Simulation summary

Co3RuGeSi3 (R3) | PET-OMat-S (machine-learned potential) | volume of the unit cell (hexagonal axes, 24 atoms): 285.3 Å³
YPt2Sn (#225) | PET-MAD-S 1.6 (machine-learned potential) | unit-cell volume (Z = 4): 313.1 Å³ | volume per atom: 19.57 Å³
NbV2In (#123) | PBEsol | volume of the conventional unit cell (Z = 1): 64.43 Å³ | volume per atom: 16.11 Å³
NbPd6Zn (#123) | PBEsol | unit-cell volume (8 atoms): 116.8 Å³ | volume per atom: 14.60 Å³
Ta3Ru (#225) | AM05+SOC | volume of the unit cell: 260.1 Å³ | number of atoms in the cell: 16
ordered Sn0.2Ge0.8C (#22) | GFN1-xTB (tight binding) | cell volume (40 atoms): 502.5 Å³
VCl3 (#148) | vdW-DF2 | unit cell volume (hexagonal axes, Z = 6): 582.5 Å³
PbGe2Cl6 (#12) | r²SCAN+rVV10 | unit cell volume (18 atoms): 560.5 Å³
Ta2MoTe3S3 (#8) | optPBE-vdW | unit cell volume (18 atoms): 431.1 Å³
c-BAs | HSE06 | cell volume V: 108.5 Å³ | number of formula units Z: 4
double perovskite Ba2UZnO6 | MACE-MPA-0+D3(BJ) (machine-learned potential) | unit cell volume: 602.7 Å³ | number of formula units Z: 4
diamond cubic Sn | GFN1-xTB (tight binding) | volume of the unit cell: 275.4 Å³ | number of atoms in the cell: 8 | volume per atom: 34.43 Å³
Cs2SnI2Cl2 (#139) | HSE06 | volume of the unit cell: 614.2 Å³ | number of formula units Z: 2 | volume per atom: 43.87 Å³
Li2HgP4O12 (P21/c) | r2SCAN | unit-cell volume: 906.7 Å³ | number of atoms in the cell: 76
Mo2Si2C (#194) | BEEF-vdW | cell volume: 140.2 Å³ | number of atoms in the cell: 10
RbScS2O8 (#164) | PBEsol | conventional cell volume: 191.0 Å³ | number of formula units Z: 1